DFT results

Hf$_{4}$NiC$_{2}$ (space group Cmcm, No. 63) | r2SCAN | E$_{form}$: -0.77 eV/atom
glassy Si$_{0.739}$N$_{0.261}$:H (31 at.% H, ρ = 1.898 g/cm³) | r2SCAN with HSE06's shift (remark: a learned potential made the glass; this method failed a lab check: refractive index) | n(633 nm): 2.830
Tl2SbF5 (space group Cmcm) | r2SCAN+rVV10 | gravimetric heat capacity at constant volume (298 K): 0.293 J g⁻¹ K⁻¹
α-quartz SiO2 (space group P3221), B on Si's site next to Mg on Si's site | HSE06 | total magnetic moment in charge state 0: 1 μ_B | total magnetic moment in charge state -1: 0 μ_B | total magnetic moment in charge state -2: 1 μ_B
B$_{2}$PAs (space group I$\bar{4}$2d, No. 122), -0.8% equibiaxial strain in (100) | r2SCAN | atomic volume: 12.5 Å³ per atom
Rb$_{3}$Hg$_{4}$F$_{12}$ (space group Im$\bar{3}$, No. 204) | r2SCAN | N(E$_{F}$): 0.27 per eV per atom
MnP4 (space group Cc) | r2SCAN | calculated minimum direct band gap: 0.76 eV [experiment: MnP4 (monoclinic 8-layer (8L), C2/c): band gap = 0.28 eV (single crystal, thermal gap, twice the resistivity activation energy, resistivity vs temperature)]
CoRh$_{2}$GeO$_{6}$ (space group R3, No. 146) | r2SCAN+U | avg. Bader charge (Co): 1.43 e | avg. Bader charge (Rh): 1.37 e | avg. Bader charge (Ge): 2.47 e | avg. Bader charge (O): -1.11 e